Q: What does r²SCAN+rVV10 give for KSbTe2 (R-3m, no. 166)?
A: The formation energy per atom is -0.6 eV atom⁻¹.